Simulation summary

Compound, Symmetry, Functional, Compression modulus [GPa]
Ir₅ScY₄, "P4/mmm, No. 123", DFT (r2SCAN), 146
Cr₃Mn₃Nb₂O₁₆, "P1, No. 1", r2SCAN+U, 132
K₂O₆RuZr, "Amm2, No. 38", DFT (PBEsol), 59
CaAl₂Si₆O₁₆·5H₂O, "P2₁, No. 4", DFT (r2SCAN), 53